DFT results

[PET-MAD-S 1.6 (machine-learned potential)] (1 1 1) Mg2RuH6 surface (Fm-3m), 11.4 Å film: surface energy = 0.57 J/m²
[MACE-MPA-0 (machine-learned potential)] CsRbOsO4 (I-4): elastic constant C44 = 1.21 GPa, Poisson's ratio (Hill average) = 0.416, longitudinal speed of sound in a polycrystal = 2.339 km/s, transverse speed of sound in a polycrystal = 0.885 km/s, elastic Debye temperature = 98.72 K
[r2SCAN] Li2In2GeS6 (Cc): energy above hull = 6 meV/atom, cohesive energy = 3.62 eV/atom, density = 3.34 g/cm³; vs lab value: density 3.444 g/cm³ (monoclinic, calculated from X-ray cell)
[PBEsol] (10-10) PtReN2 surface (P6_3/mmc): work function = 5.34 eV
[r2SCAN] Sm6TaO12 (R-3): volume = 14.6 Å³ per atom
[r2SCAN] V2RuB2 (Cmmm): plasma frequency = 5.10 eV, rms Fermi velocity = 4.04 ×10⁵ m/s, resistivity times mean free path = 8.21 ×10⁻¹⁶ Ω m², lowest plasma frequency = 4.52 eV, highest plasma frequency = 5.58 eV, resistivity times mean free path along best axis = 6.77 ×10⁻¹⁶ Ω m²
[r2SCAN+rVV10 with HSE06 band edges] Pbam Ti9Se2(010) on P2/c LuTaO4(11-1) (remark: this method failed a lab check: a barrier's change between two metals on one substrate): electron barrier = 1.13 eV, hole barrier = 4.58 eV
[r2SCAN with HSE06 band edges] distorted antiperovskite Ca3AsN, Ca_i, in the growth that favours it most (remark: further charges may be stable): formation energy with Fermi level at valence band top (charge +1) = 2.29 eV, formation energy with Fermi level at valence band top (charge 0) = 3.98 eV